Computed values

At the r2SCAN level, a (012) slab of orthorhombic N2WZr [Pnma, No. 62] shows a work function of 3.26 eV. According to r2SCAN, Sr2InGe [Amm2] has a bulk modulus of 36 GPa. According to r2SCAN, triclinic N2OTi2 [P1, No. 1] has an energy above hull of 62 meV/atom, a cohesive energy of 6.49 eV/atom and a density of 4.43 g/cm³. According to r2SCAN, wurtzite BeO [P63mc] has a Frohlich binding (hole) of 415 meV and a Frohlich binding (electron) of 211 meV. At the r2SCAN with HSE06 band edges level, a substitutional Ba impurity at the K site in orthorhombic GaH4K [Pnma, No. 62] shows a transition level above valence band (+1/-1) of 4.93 eV, a transition level below conduction band (+1/-1) of 1.31 eV, a transition level above valence band (-1/-3) of 6.08 eV and a transition level below conduction band (-1/-3) of 0.16 eV. At the r2SCAN+U level, monoclinic Cu2InO6Ru [C2/c, No. 15] shows an energy above hull of 115 meV/atom and a density of 6.14 g/cm³. According to r2SCAN+U+rVV10, rhombohedral Cl8Co2RbSb [R-3, No. 148] has a hole mass (in the ab plane) of 7.4 m_e and a hole mass (along c) of 9.1 m_e. According to r2SCAN, Hf2Cr3Si [R-3m] has a field gradient Vzz (Hf) of -10.1 ×10²¹ V/m², a field gradient's asymmetry (Hf) of 0.05, a quadrupole coupling size (Hf) of 821 MHz, a highest NQR line (Hf) of 176 MHz, a field gradient Vzz (Cr) of 4.86 ×10²¹ V/m² and a field gradient's asymmetry (Cr) of 0.52. At the r2SCAN level, Sc12HfAl3 [P4/mmm] (remark: metallic, and in good metals electrons carry most of the heat) shows a bulk over shear modulus of 1.56, a longitudinal sound speed of 5.69 km/s, a transverse sound speed of 3.35 km/s, a mean sound speed of 3.71 km/s, a Debye temperature of 392 K and a minimum lattice thermal conductivity of 0.87 W/(m K). At the r2SCAN level, orthorhombic Hf6In5Zn [Cmmm, No. 65] shows an absorption of a small sphere in water (400 to 700 nm) of 14 μm²/μm³ and an absorption of a small sphere in water (700 to 1350 nm) of 7.3 μm²/μm³. At the r2SCAN with HSE06 band edges level, a substitutional Cl impurity at the O site in rhombohedral GaLaO3 [R-3c, No. 167] shows a transition level above valence band (+1/0) of 5.46 eV and a transition level below conduction band (+1/0) of 0.01 eV. According to r2SCAN+rVV10, monoclinic Na2Se3Sn [C2/m, No. 12] has a nearest neighbours (Sn–Se) of 2.71 Å and a nearest neighbours (Na–Se) of 2.87 Å.